Simulation summary

Q: What does LDA+U give for CdCoO3 (cadmium cobalt oxide) (space group Pm-3m) (remark: doubtful; another spin order may be lower)?
A: The total magnetic moment per formula unit is 2.53 μB.

Q: What does GAM give for MnRhNi6 (space group Fmmm) (remark: another spin order may be lower)?
A: The net magnetic moment is 8.62 μB/formula unit.